a-Zr33.33O66.67, Re dopant on a Zr site, mean value for the sites sampled; hybrid DFT (HSE06) (remark: this method failed its lab check; a learned potential made the glass); (0/-) charge transition level above the VBM: 4.09 eV; (0/-) charge transition level below the CBM: 1.12 eV
BaMgO2 in P4/nmm, interstitial O; r2SCAN with HSE06 band edges (remark: further charges may be stable); (0/-) charge transition level above the VBM: 2.45 eV; (0/-) charge transition level below the CBM: 1.73 eV; (-/2-) charge transition level above the VBM: 2.67 eV; (-/2-) charge transition level below the CBM: 1.51 eV